Computed values

Crystal & Space group & Method & Result \\
\hline
WMoRu$_5$Ir & Amm2, no. 38 & SevenNet-0 (machine-learned potential) & unit cell volume 231.1 Å³; number of atoms in the cell 16; volume per atom 14.44 Å³ \\
Ag3In2GaO6 & C2/m & OFR2 & unit cell volume 328.8 Å³; number of atoms in the cell 24; volume per atom 13.70 Å³ \\
RhCu$_2$ & Immm, no. 71 & DFT (PBEsol) & unit cell volume 73.26 Å³; number of atoms in the cell 6 \\
Na₃Sr₂YbSb₂As & Amm2, orthorhombic & r2SCAN+rVV10 & unit cell volume (18 atoms) 516.6 Å³; volume per atom 28.70 Å³ \\
Na$_2$HgBr$_4$ & Cmmm, no. 65 & DFT (PBEsol) & unit cell volume 410.0 Å³; number of formula units Z 2 \\
Ni$_3$InSn$_2$ & P6/mmm, no. 191 & PET-OMat-S (machine-learned potential) & unit cell volume (Z = 1) 105.1 Å³; volume per atom 17.51 Å³ \\
Ba$_3$Si$_4$P$_6$ & P2$_1$/m, no. 11 & r2SCAN+rVV10 & unit cell volume 624.8 Å³; number of formula units Z 2 \\
PbFCl-type yttrium sulfofluoride & - & r2SCAN meta-GGA & unit cell volume 97.30 Å³; number of formula units Z 2 \\
CaLu2UN4 & I4/mmm & r2SCAN meta-GGA & unit cell volume (16 atoms) 221.9 Å³ \\
B20 RuGe & P2$_1$3, no. 198 & r2SCAN-L & unit cell volume (Z = 4) 116.6 Å³; volume per atom 14.57 Å³ \\
SrYSe2F & P4/nmm & r2SCAN+D3(BJ)-ATM & unit cell volume (Z = 2) 239.9 Å³ \\
Mo$_3$Si$_2$ & P4/mbm, no. 127 & HSE06 hybrid DFT & unit cell volume 140.3 Å³; number of atoms in the cell 10 \\
2H-GaAgO$_2$ & - & DFT (PBE) & unit cell volume (Z = 2) 100.1 Å³ \\
Sn4TeSe3 & Pm & optB86b-vdW & unit cell volume 227.1 Å³; number of atoms in the cell 8; volume per atom 28.39 Å³ \\
CoNi$_5$Zn$_4$ & P4/mmm, no. 123 & r2SCAN meta-GGA & unit cell volume 114.0 Å³; number of formula units Z 1 \\
Y$_2$SnSi$_2$ & P4/mbm, no. 127 & r2SCAN meta-GGA & unit cell volume (Z = 2) 222.9 Å³ \\
SrCa$_3$Te$_3$S & Amm2, no. 38 & r2SCAN meta-GGA & unit cell volume 500.2 Å³; number of atoms in the cell 16; volume per atom 31.27 Å³ \\
Gd3Ni6Si2 & Im-3m & r2SCAN meta-GGA & unit cell volume (44 atoms) 673.2 Å³ \\
YAlB & Cmcm & AM05 & unit cell volume (Z = 4) 204.2 Å³ \\
Ni$_3$RuSi$_8$ & Pm-3m, no. 221 & RPBE & unit cell volume (Z = 1) 168.7 Å³ \\
Cu$_2$HgSnSe$_2$Te$_2$ & Fmm2, no. 42 & r2SCAN+rVV10 & unit cell volume 862.8 Å³; number of atoms in the cell 32 \\
CoMgSb & F-43m, no. 216 & DFT-LDA & unit cell volume (12 atoms) 206.6 Å³; volume per atom 17.22 Å³ \\
ZrSi2N4 & Cc & GFN1-xTB (tight binding) & unit cell volume 328.6 Å³; number of formula units Z 4; volume per atom 11.74 Å³ \\
NiHg$_4$ & Im-3m, no. 229 & r2SCAN+rVV10 & unit cell volume (Z = 2) 222.6 Å³ \\
rock-salt BaO & Fm-3m & DFT (PBEsol) & unit cell volume (Z = 4) 165.5 Å³; volume per atom 20.68 Å³ \\
shandite Co$_3$Sn$_2$S$_2$ & - & r2SCAN+D4 & unit cell volume (hexagonal axes) 320.0 Å³; number of formula units Z 3 \\
SrMgOS & R3m & DFT (PBEsol) & unit cell volume (hexagonal axes) 207.9 Å³; number of formula units Z 3 \\
holmium orthoferrite (HoFeO$_3$) & - & HSE06 hybrid DFT & unit cell volume (Z = 4) 221.8 Å³ \\
Hg$_3$OCl & P-1, no. 2 & r2SCAN+rVV10 & unit cell volume (10 atoms) 238.7 Å³ \\
Ge$_2$Sn & P-3m1, no. 164 & DFT (PBEsol) & unit cell volume 160.0 Å³; number of atoms in the cell 6 \\
HfSnSe$_2$Te$_2$ & P3m1, no. 156 & DFT-LDA & unit cell volume 160.8 Å³; number of formula units Z 1; volume per atom 26.81 Å³ \\
Fe6BeAs & Fm-3m & r2SCAN meta-GGA & unit cell volume 373.8 Å³; number of formula units Z 4; volume per atom 11.68 Å³ \\